First-principles data

Compound; Symmetry; Method; Mean atomic volume [Å³ per atom]
HfTl2S3; P21/m, #11; r²SCAN; 25.9